## palmierite-type Ba3Nb2O8 (R-3m), +1% biaxial strain in the (0001) plane, other dimensions held
DFT (r2SCAN) results
strain energy: 1.076 meV per atom
mean in-plane normal stress in the tension-positive convention: 1.349 GPa

## CF-type Al₂CaO₄, (001) in-plane biaxial strain of -1.5%
PET-OMat-S (machine-learned potential) results
strain energy: 5.209 meV per atom
mean in-plane normal stress in the tension-positive convention: -5.860 GPa

## monoclinic Sr₄CuAg₃Zn₂ intermetallic (Cm), (001) in-plane biaxial strain of +1%
PET-OMat-S (machine-learned potential) results
strain energy: 0.826 meV per atom
mean in-plane normal stress in the tension-positive convention: 0.487 GPa

## YCu4Zn2 (I4/mmm), +1.5% biaxial strain in the (001) plane
SevenNet-0 (machine-learned potential) results
strain energy: 3.461 meV per atom
mean in-plane normal stress in the tension-positive convention: 2.392 GPa

## half-Heusler ScPdSb (F-43m), +0.5% biaxial strain in the (001) plane
PET-OMat-S (machine-learned potential) results
strain energy: 0.487 meV per atom
mean in-plane normal stress in the tension-positive convention: 0.737 GPa

## tetragonal lanthanum tantalum oxide (LaTaO₄) (I4₁/a), (001) in-plane biaxial strain of +1.2%
SCAN+rVV10 results
strain energy: 2.880 meV per atom
mean in-plane normal stress in the tension-positive convention: 2.931 GPa

## beta-Al₂O₅Ti (Cmcm), (001) in-plane biaxial strain of -1.2%
rigid-ion Morse (force field) results
remark: doubtful: it relaxed to a cell whose proportions differ from the given one's by over 8%
strain energy: 3.785 meV per atom
mean in-plane normal stress in the tension-positive convention: -5.015 GPa

## orthorhombic Fe₂Pd₃Ni₃ intermetallic (Pmmm), -3% biaxial strain parallel to (001), zero out-of-plane strain
EAM (force field) results
strain energy: 25.43 meV per atom
mean in-plane normal stress in the tension-positive convention: -11.44 GPa

## cubic Ti₃Cu intermetallic (Pm-3m), (110) in-plane biaxial strain of -1%
SevenNet-0 (machine-learned potential) results
strain energy: 1.194 meV per atom
mean in-plane normal stress in the tension-positive convention: -1.206 GPa

## stannite Cu₂S₄SnZn, ε_[100] = -1.5%, uniaxial
PET-OMat-S (machine-learned potential) results
strain energy: 0.653 meV per atom
tension-positive uniaxial stress: -0.679 GPa

## monoclinic As₃CdGeIn₂Sb (Cm), ε_[010] = +1.5%, uniaxial
DFT (r2SCAN) results
strain energy: 1.370 meV per atom
tension-positive uniaxial stress: 1.019 GPa

## orthorhombic lead zirconium tin oxide (Pb₂ZrSnO₆) (Pmm2), +2% biaxial strain parallel to (001), zero out-of-plane strain
DFT (PBEsol) results
strain energy: 11.57 meV per atom
mean in-plane normal stress in the tension-positive convention: 6.283 GPa

## hexagonal GaInO₃, ε_[11-20] = -1.5%, uniaxial
r²SCAN+D4 results
strain energy: 1.606 meV per atom
tension-positive uniaxial stress: -3.022 GPa

## Cu2ZnSnSe4 (I-42m), +2% biaxial strain in the (110) plane
GAM results
strain energy: 5.069 meV per atom
mean in-plane normal stress in the tension-positive convention: 1.650 GPa

## Ag2CdSiS4 (Pmn21), +1.6% biaxial strain in the (010) plane
PET-OMAD-S+D3(BJ) (machine-learned potential) results
strain energy: 2.150 meV per atom
mean in-plane normal stress in the tension-positive convention: 1.093 GPa

## trigonal Al₂Mg₂S₃Te₂ (P-3m1), (0001) in-plane biaxial strain of -2.4%
MACE-MPA-0+D3(BJ) (machine-learned potential) results
strain energy: 10.38 meV per atom
mean in-plane normal stress in the tension-positive convention: -3.043 GPa

## Mg2ZnCdTe4 (Pm), -1.2% biaxial strain in the (001) plane
SevenNet-l3i5 (machine-learned potential) results
strain energy: 1.641 meV per atom
mean in-plane normal stress in the tension-positive convention: -0.649 GPa

## Li2SiO3 (Cmc21), +3.6% uniaxial strain along [010], other dimensions held
DFT (LDA) results
strain energy: 5.231 meV per atom
tension-positive uniaxial stress: 4.780 GPa

## monoclinic NiAgCu₂ intermetallic (P2/m), (100) in-plane biaxial strain of +2%
SevenNet-0 (machine-learned potential) results
strain energy: 6.236 meV per atom
mean in-plane normal stress in the tension-positive convention: 3.580 GPa

## tetragonal gadolinium cobalt aluminum silicide (Gd₂CoAl₄Si₂) (I4/mmm), [110]–[001] shear strain: +4.5%
PET-OMat-S (machine-learned potential) results
strain energy: 6.123 meV per atom
shearing stress: 2.488 GPa

## beta-CCuNS (P6₃mc), (10-10) in-plane biaxial strain of -1%
DFT (PBEsol) results
strain energy: 1.492 meV per atom
mean in-plane normal stress in the tension-positive convention: -1.439 GPa

## cubic ordered Ta₀.₇₅Nb₀.₂₅CoGe (P-43m), ε_[110] = +1%, uniaxial
r²SCAN+rVV10 results
strain energy: 1.366 meV per atom
tension-positive uniaxial stress: 2.911 GPa

## K2S3 (Cmc21), +2.4% uniaxial strain along [100]
SevenNet-0+D3(BJ) (machine-learned potential) results
strain energy: 0.592 meV per atom
tension-positive uniaxial stress: 0.319 GPa

## cubic Ta₆PdPt intermetallic (Pm-3), ε_[111] = +1.6%, uniaxial
SevenNet-0 (machine-learned potential) results
strain energy: 0.868 meV per atom
tension-positive uniaxial stress: 1.039 GPa

## monoclinic CdO₅SiSn (C2/c), uniaxial strain ∥ [001]: -2.4%, transverse dimensions constant
r²SCAN+SOC results
strain energy: 4.905 meV per atom
tension-positive uniaxial stress: -5.484 GPa

## orthorhombic Ag₂BaSe₂SiTe₂ (Fmm2), uniaxial strain ∥ [001]: +3%, transverse dimensions constant
SOGGA results
strain energy: 2.606 meV per atom
tension-positive uniaxial stress: 1.044 GPa

## γ-InSe (R3m), ε_[11-20] = -0.8%, uniaxial
DFT (LDA) results
strain energy: 0.324 meV per atom
tension-positive uniaxial stress: -0.469 GPa

## A15 PdV₃, [001]–[110] shear strain: +1.12%
MEAM (force field) results
strain energy: 0.361 meV per atom
shearing stress: 0.719 GPa

## monoclinic rubidium lithium cadmium oxide (RbLiCdO₂) (C2/m), (001) in-plane biaxial strain of +1%
DFT (PBEsol) results
strain energy: 1.025 meV per atom
mean in-plane normal stress in the tension-positive convention: 1.016 GPa

## dolomite-type B₂BaO₆Sn, -1.5% biaxial strain parallel to (0001), zero out-of-plane strain
DFT (r2SCAN) results
strain energy: 5.946 meV per atom
mean in-plane normal stress in the tension-positive convention: -5.066 GPa

## BaSrMg2In6 (C222), -3% biaxial strain in the (001) plane
PET-OMat-S (machine-learned potential) results
strain energy: 11.86 meV per atom
mean in-plane normal stress in the tension-positive convention: -2.215 GPa

## trigonal magnesium zinc oxide (MgZn₂O₃) (P3m1), ε_[11-20] = +1.2%, uniaxial
r²SCAN+D3(BJ) results
strain energy: 0.641 meV per atom
tension-positive uniaxial stress: 1.453 GPa